Simulation summary

Crystal, Symmetry, Functional, Result
La5GaSe8, I-4, r2SCAN and r2SCAN+rVV10, n (E ⊥ c) 3.022; index of refraction for c-polarized light 2.970
ordered BaZr₀.₂₅Ti₀.₇₅O₃, No. 107, DFT-r2SCAN, n (E ⊥ c) 2.325; index of refraction for c-polarized light 2.241
BaCa₂WN₄, No. 31, DFT-r2SCAN, refractive index for light polarized along the a axis 2.220; n_b 2.175; index of refraction for c-polarized light 2.198
ordered Ba₁.₅Sr₀.₅MgTeO₆, No. 160, DFT-r2SCAN, n (E ⊥ c) 1.918; index of refraction for c-polarized light 1.917